First-principles data

Task: estimate the optB86b-vdW result for O (P4_12_12, tetragonal).
Answer: cell volume 140.4 Å³, number of atoms in the cell 8 and volume per atom 17.55 Å³

Q: What does r2SCAN+rVV10 give for Y2POF (P-3m1, trigonal)?
A: The cell volume is 171.2 Å³ and the number of atoms in the cell is 10.

Task: estimate the r²SCAN result for FeSi (P6/mmm, hexagonal) (remark: doubtful).
Answer: cell volume 77.61 Å³ and number of formula units Z 3

Task: estimate the r²SCAN result for Pb3CdSe4 (C2/m, monoclinic).
Answer: cell volume (Z = 2) 444.9 Å³

Task: estimate the r²SCAN result for IrSbAs (P2_1/c, monoclinic).
Answer: cell volume (12 atoms) 240.0 Å³

Task: estimate the HSE06 result for Ag2TaNbO6 (R3, rhombohedral).
Answer: cell volume (hexagonal axes) 366.3 Å³ and number of atoms in the cell 30

Q: What does r2SCAN+rVV10 give for AcSb3S6 (P2_1/m, monoclinic)?
A: The cell volume (20 atoms) is 528.8 Å³.

Task: estimate the r²SCAN result for Pd2GeSi (Pmc2_1, orthorhombic).
Answer: cell volume 123.8 Å³ and number of formula units Z 2

Q: What does r²SCAN give for RbCd4S4Cl (P3m1, trigonal)?
A: The cell volume is 270.6 Å³ and the number of formula units Z is 1.

Task: estimate the r²SCAN result for Tb2Au2Sn (P4/mbm, tetragonal).
Answer: cell volume (Z = 2) 234.6 Å³

Task: estimate the r2SCAN+U result for Sr7CrTa4V4O24 (Cmm2, orthorhombic).
Answer: cell volume (Z = 2) 1002 Å³ and volume per atom 12.52 Å³

Q: What does PBEsol give for TaIrGe (P4/nmm)?
A: The cell volume is 112.5 Å³ and the number of formula units Z is 2.

Q: What does r2SCAN+rVV10 give for Ra3GeO (Pnma, orthorhombic)?
A: The cell volume is 672.6 Å³ and the number of atoms in the cell is 20.

Q: What does HSE06 give for HgZnSSe (Pm, monoclinic)?
A: The cell volume (8 atoms) is 195.3 Å³ and the volume per atom is 24.41 Å³.

Task: estimate the r2SCAN+rVV10 result for LiReO3 (R3c, rhombohedral).
Answer: cell volume (hexagonal axes) 296.7 Å³ and number of atoms in the cell 30

Task: estimate the revPBE result for Au3CdPb (P3m1, trigonal).
Answer: cell volume 119.3 Å³, number of formula units Z 1 and volume per atom 23.86 Å³

Task: estimate the r²SCAN result for CoAuAgIn2 (P3m1, trigonal).
Answer: cell volume (Z = 1) 96.57 Å³ and volume per atom 19.31 Å³

Task: estimate the PBEsol result for Ir3Si4 (I4_122, tetragonal).
Answer: cell volume (Z = 4) 413.8 Å³ and volume per atom 14.78 Å³

Q: What does r²SCAN give for La2InGe2 (P4/mbm)?
A: The cell volume is 265.6 Å³ and the number of atoms in the cell is 10.

Task: estimate the optB86b-vdW result for Fe2Ge3 (P-4c2, tetragonal).
Answer: cell volume (20 atoms) 270.4 Å³

Task: estimate the PBE result for TaNiAl2 (I-4m2).
Answer: cell volume (8 atoms) 118.5 Å³ and volume per atom 14.81 Å³

Q: What does Stillinger-Weber (force field) give for Zn2HgSeTe2 (P3m1, trigonal)?
A: The cell volume is 167.6 Å³ and the number of atoms in the cell is 6.

Task: estimate the PET-OMat-S (machine-learned potential) result for K6MnO4 (P63mc).
Answer: cell volume (Z = 2) 437.4 Å³

Task: estimate the rev-vdW-DF2 result for WMo3S6Se2 (Imm2, orthorhombic).
Answer: cell volume 445.4 Å³ and number of atoms in the cell 24

Task: estimate the PET-OMat-S (machine-learned potential) result for K2MnSe2 (Ibam) (remark: not the ground state).
Answer: cell volume 623.3 Å³, number of formula units Z 4 and volume per atom 31.17 Å³

Task: estimate the PBEsol result for Sc2Ni2Si (C2/c, monoclinic).
Answer: cell volume (Z = 4) 298.5 Å³ and volume per atom 14.93 Å³

Q: What does r²SCAN give for Ru3IrGa4 (Im-3m)?
A: The cell volume is 217.1 Å³ and the number of atoms in the cell is 16.

Q: What does r2SCAN+rVV10 give for BiAsTe3 (R3m, rhombohedral)?
A: The cell volume (hexagonal axes, Z = 3) is 474.6 Å³ and the volume per atom is 31.64 Å³.

Task: estimate the r2SCAN+D3(BJ) result for TaTiHf2Nb2Si4 (P2/m, monoclinic).
Answer: cell volume 160.7 Å³ and number of formula units Z 1

Q: What does HSE12 give for LaYGaSi (F-43m, cubic)?
A: The cell volume (16 atoms) is 386.3 Å³.

Q: What does r2SCAN+rVV10 give for ZrSeS (P2_1/m, monoclinic)?
A: The cell volume is 146.4 Å³, the number of formula units Z is 2 and the volume per atom is 24.40 Å³.

Task: estimate the r²SCAN result for TaMoMn4 (F-43m).
Answer: cell volume (Z = 4) 337.7 Å³